Cu2HfGa (space group Fm-3m) by r2SCAN => Ga 4p orbital occupancy per atom 2.8, occupied Ga 4p band centre relative to EF -3.89 eV
BaMnRuP2 (space group I-4m2) by HSE06 => calculated band gap Eg 0.0 eV
pyrochlore Bi2Sn2O7 (space group Fd-3m), +2% biaxial strain in the (110) plane by PET-OMAD-S (machine-learned potential) => E_strain 8.616 meV per atom, avg. in-plane stress (+ = tension) 4.964 GPa
SnP4O11 (space group Cmce) by r2SCAN => shortest P–O distance 1.46 Å, shortest Sn–O distance 2.21 Å
BaSrRu2O6 (space group I-42m), (100) surface, 5.6 Å film by r2SCAN => average nearest-neighbor distance ⟨dNN⟩ 2.033 Å, distance between the top and bottom atomic planes of the slab 4.968 Å, shortest interatomic distance d_min 1.834 Å
Ga3Pt2 (space group P-3m1) by r2SCAN => lowest ω_opt(Γ) (< 0 if imaginary) 80.03 1/cm
K2CdCrCl6 (space group P2_1/c) by r2SCAN+U+rVV10 => Cr-site Vzz -7.45 ×10²¹ V/m², asymmetry parameter η of the Cr EFG tensor 0.09, size of the Cr NMR quadrupolar coupling CQ 27.0 MHz, frequency of the uppermost Cr NQR line 13.5 MHz
MgZn2Al3 (space group Immm) by r2SCAN => L* 90, CIE 1976 a* coordinate -1, b* value -4, C* (CIELAB color) 4